Q: What does r2SCAN+rVV10 give for rhombohedral YI<sub>3</sub>(0001)/hexagonal LaSeF(0001)?
A: The work of separation is 0.194 J/m², the shortest distance across is 3.28 Å and the interface dipole is -0.168 eV.

Task: estimate the r2SCAN result for BaCu<sub>4</sub>P<sub>2</sub>Sb [P4/mmm, no. 123] (remark: metallic, and in good metals electrons carry most of the heat).
Answer: bulk over shear modulus 2.22, longitudinal sound speed 4.33 km/s, transverse sound speed 2.30 km/s, mean sound speed 2.57 km/s, Debye temperature 286 K and minimum lattice thermal conductivity 0.70 W/(m K)

Task: estimate the r2SCAN result for PdSe<sub>2</sub>Y<sub>3</sub> [Fddd, no. 70].
Answer: states at the Fermi level 0.50 per eV per atom

Task: estimate the r2SCAN result for body-centered cubic V (NSP calculation).
Answer: formation energy 0.0 eV/atom

Task: estimate the r2SCAN + SOC result for Bi<sub>2</sub>SrZn [I4/mmm, no. 139] (remark: The undoped crystal's own electrons and holes change the coefficient by 10 μV/K or more up to 10²⁰ per cm³ at 300 K, up to 10²¹ at 600 K and up to 10²¹ at 900 K, and the second set's often at heavier doping and lower temperature too. Those values, of which some even have their sign reversed, hang on the overlap, and on giving electrons and holes the same relaxation time. r2SCAN can close a real gap. HSE06 gives these bands no gap).
Answer: undoped carriers of each sign (300 K) 1.4e+20 per cm³, undoped carriers of each sign (600 K) 2.7e+20 per cm³ and undoped carriers of each sign (900 K) 4.3e+20 per cm³

Q: What does r2SCAN+U+rVV10 give for Br<sub>3</sub>CsMn [R-3m, no. 166]?
A: The energy above hull is 6 meV/atom and the density is 4.45 g/cm³.
Experimentally, Br3CsMn (CsNiCl3 type, P63/mmc) has a density of 4.33 g/cm³ (X-ray density).

Q: What does r2SCAN+rVV10 give for the (10-10) surface plane of NiO<sub>3</sub>Sr [P6<sub>3</sub>mc, no. 186] (slab thickness = 4.6 Å)?
A: The theoretical smallest direct gap is 1.827 eV.

Task: estimate the r2SCAN result for Br<sub>4</sub>CuIn [C2/m, no. 12].
Answer: theoretical smallest direct gap 0.750 eV

Q: What does r2SCAN+rVV10 give for MnFePtNi5 [Amm2]?
A: The magnetic moment is 1.4 μB/atom.

Q: What does HSE06 give for ordered Mg<sub>0.5</sub>Zn<sub>0.5</sub>Te [P-4m2, no. 115] (remark: doubtful: it includes the strain energy of another functional's geometry)?
A: The energy of mixing from ZnTe and MgTe in the F-43m structure is 12.05 meV/atom.

Q: What does r2SCAN+rVV10 with HSE06 band edges give for interstitial S in Cd5SeS4 [R3m]?
A: The zero phonon line (electron capture at charge +1) is 1.40 eV, the relaxation energy (electron capture at charge +1) is 0.40 eV, the mean phonon energy (electron capture at charge +1) is 29 meV, the lower bound on the Huang Rhys factor (electron capture at charge +1) is 13.5, the classical barrier to nonradiative capture (electron capture at charge +1) is 0.64 eV and the emission peak if radiative (electron capture at charge +1) is 1.01 eV.

Q: What does r2SCAN give for Br<sub>4</sub>Cs<sub>2</sub>I<sub>2</sub>Ti [I4/mmm, no. 139]?
A: The hole mass (harmonic mean over directions) is 1.083 m_e and the highest zone-centre vibration of the computed cell is 254.0 cm⁻¹.

Q: What does PBEsol give for the point defect Ge<sub>Sn</sub> in cubic Mn<sub>2</sub>RuSn [F-43m, no. 216] (substitution level 1/8) (remark: doubtful)?
A: The density of states within about 0.4 eV of the Fermi level is 0.691 states/eV per atom, the spin polarisation near the Fermi level is 60.97 %, the net spin moment of the cell is 16.05 μB and the largest spin moment on one atom is 3.230 μB.

Task: estimate the r2SCAN + SOC result for holes in Cl<sub>4</sub>NRe [I4, no. 79] (remark: The undoped crystal's own electrons and holes change the coefficient by 10 μV/K or more up to 10¹⁹ per cm³ at 900 K, and the second set's often at heavier doping and lower temperature too. Those values hang on the gap, and on giving electrons and holes the same relaxation time. r2SCAN usually makes a gap too narrow. HSE06 gives these bands a gap of 1.87 eV).
Answer: highest power factor over relaxation time (300 K) 29 ×10¹⁰ W/(m K² s), highest power factor over relaxation time (600 K) 44 ×10¹⁰ W/(m K² s) and highest power factor over relaxation time (900 K) 44 ×10¹⁰ W/(m K² s)

Task: estimate the r2SCAN result for Ba<sub>2</sub>Pt<sub>3</sub> [Cmce, no. 64].
Answer: colour CIELAB (L*) 72, colour CIELAB (a*) -1, colour CIELAB (b*) 0.00 and colour CIELAB (C*) 1

Q: What does r2SCAN+rVV10 give for BiTeZr<sub>3</sub> [P2<sub>1</sub>/m, no. 11]?
A: The elastic constant (C44) is 47.1 GPa, the elastic constant (C55) is 33.4 GPa, the elastic constant (C66) is 72.6 GPa, the elastic constant (C15) is 19.2 GPa, the elastic constant (C25) is 4.3 GPa and the elastic constant (C35) is 16.5 GPa.